r2SCAN meta-GGA gives tetragonal Fe4YSb2 (P42/mnm, #136) a theoretical band gap with spin-orbit coupling of 0.00 eV.
r2SCAN meta-GGA predicts that trigonal RuLiF6 (P312, #149) (+2% biaxial strain in the (11-20) plane) has a net moment of 0.38 μB per atom.
r2SCAN meta-GGA predicts that rhombohedral AmK2Te3O12 (R-3m, #166) has a mean Bader basin volume (K) of 24.2 Å³, a mean Bader basin volume (Am) of 15.8 Å³, a mean Bader basin volume (Te) of 8.5 Å³ and a mean Bader basin volume (O) of 16.1 Å³.
r²SCAN+rVV10 gives monoclinic C4H16Fe3N4Se4 (C2/c, #15) an electrons per atom (filled shells, N 2p) of 4.0, a band centre from the valence band top (filled shells, N 2p) of -6.94 eV, an electrons per atom (filled shells, H 1s) of 0.5, a band centre from the valence band top (filled shells, H 1s) of -7.26 eV, an electrons per atom (filled shells, Fe 3d) of 6.3 and a band centre from the valence band top (filled shells, Fe 3d) of -3.79 eV.
In experiments on Ag2Gd (I4/mmm), a = 3.728, c = 9.296 Å (MoSi2 type, X-ray diffraction). r2SCAN meta-GGA predicts that tetragonal Ag2Gd (I4/mmm, #139) has a lattice constant a of 3.744 Å and a lattice constant c of 9.342 Å.
PET-OMAD-S (machine-learned potential) predicts that cubic GaPd (P213, #198) has a bulk modulus of 143 GPa.
r²SCAN+rVV10 predicts that tetragonal InKI2 (P4/mmm, #123) has an electrons per atom (filled shells, K 3p) of 6.0, a band centre from the valence band top (filled shells, K 3p) of -14.24 eV, an electrons per atom (filled shells, In 5s) of 1.9, a band centre from the valence band top (filled shells, In 5s) of -3.48 eV, an electrons per atom (filled shells, In 5p) of 1.0 and an electrons per atom (filled shells, I 5p) of 5.5.
r²SCAN+U predicts that monoclinic KCuO2 (potassium cuprate(III)) (C2/m, #12) has a density of 3.81 g/cm³.
HSE06 hybrid DFT gives orthorhombic GaAlS2Te (Pmm2, #25) (2 + 2 superlattice) an energy of formation of -0.84 eV per atom.
HSE06 hybrid DFT gives monoclinic TiPbLiF6 (Cc, #9) a theoretical least direct gap of 3.30 eV and a theoretical band gap with spin-orbit coupling of 3.17 eV.
r²SCAN with HSE06 band edges gives a Te-on-Li antisite defect in orthorhombic LiVO5Te (P212121, #19) an emission width at 300 K (hole capture at charge +2) of 0.64 eV.
HSE06 hybrid DFT gives LuSc2Ga2N5 (R-3m) a theoretical band gap of 2.03 eV.
r²SCAN+rVV10 with HSE06 band edges predicts that substitutional N on the Te site in monoclinic Ga3Cu3Te4Se2 (C2, #5) (site 4c at 0.08 0.25 0.56, in the growth that favours it most) has a formation energy with Fermi level in mid gap of 1.81 eV.
r2SCAN meta-GGA predicts that Ag15P4S16Cl3 (I-43d) has a gap slope with pressure of 35.9 meV/GPa, a theoretical gap slope with log volume of -1.96 eV, a theoretical least direct gap slope with log volume of -2.63 eV and a hydrostatic bulk modulus of 54.7 GPa.
r2SCAN meta-GGA gives tetragonal Sc2La2BaO7 (P42/mnm, #136) a hole mass (in the ab plane) of 6.0 m_e and a hole mass (along c) of 11 m_e.
r²SCAN+rVV10 gives C4H8CdO6 (P21/c) an elastic constant (C44) of 17.5 GPa, an elastic constant (C55) of 14.0 GPa, an elastic constant (C66) of 17.4 GPa, an elastic constant (C15) of -5.2 GPa, an elastic constant (C25) of -4.5 GPa and an elastic constant (C35) of -5.0 GPa.